First-principles data

derived from HSE06, and from the study of self-trapping (r²SCAN+rVV10, with the carrier's self-interaction removed), with any spin-orbit correction run on orthorhombic dicesium disulfide [Immm] finished: calculated band gap, with any spin-orbit shift, less the depth of the self-trapped hole's level = 1.89 eV
derived from HSE06, and from the study of self-trapping (r²SCAN, with the carrier's self-interaction removed), with any spin-orbit correction run on triclinic Na8GaAl4HSi6BO26F [P1] finished: calculated band gap, with any spin-orbit shift, less the depth of the self-trapped hole's level = 1.58 eV
derived from HSE06, and from the study of self-trapping (r²SCAN, with the carrier's self-interaction removed), with any spin-orbit correction run on triclinic Mg7HfSn7GeF48 [P1] finished: calculated band gap, with any spin-orbit shift, less the depth of the self-trapped hole's level = 1.46 eV
derived from HSE06, and from the study of self-trapping (r²SCAN, with the carrier's self-interaction removed), with any spin-orbit correction run on monoclinic potassium dititanate [C2/m] finished: calculated band gap, with any spin-orbit shift, less the depth of the self-trapped hole's level = 3.22 eV